cubic LiNbRhIn intermetallic [F-43m]
functional: SevenNet-l3i5 (machine-learned potential)
vL (polycrystal): 4.633 km/s
transverse elastic wave velocity in the polycrystal: 0.963 km/s
Debye temperature ΘD from the average sound velocity: 129.1 K

Cs2GeOS2 [C2/m]
functional: r2SCAN+rVV10
me* (DOS): 0.46 m_e
conduction-band effective DOS at 300 K: 7.9e+18 per cm³
energy of the next conduction band above the lowest one: 0.93 eV
valence-band hole effective mass: 2.6 m_e
density-of-states mass md* for holes: 3.3 m_e
valence-band effective DOS at 300 K: 1.5e+20 per cm³